Simulation summary

| crystal | space group | theory | calculated volume deformation potential of the minimum direct band gap [eV] | bulk modulus of elasticity [GPa] |
|---|---|---|---|---|
| CaHfSiO5 | #15 | r2SCAN meta-GGA | -1.38 | 111 |